At the PBEsol+D3 level, BaSrAl4S4Se4 (C222) shows a unit-cell volume of 697.1 Å³ and a number of atoms in the cell of 28.
At the r2SCAN level, VTaO4 (R-3m) shows a volume of the unit cell (hexagonal axes) of 176.4 Å³ and a number of atoms in the cell of 18.
According to PBEsol, Co2CuAl (Fmmm) (remark: doubtful: it relaxed to a cell whose proportions differ from the given one's by over 8%) has a volume of the conventional unit cell of 179.5 Å³ and a number of formula units Z of 4.
At the PBE level, TiCoNiAl (P4mm) shows a unit cell volume of 50.96 Å³ and a number of formula units Z of 1.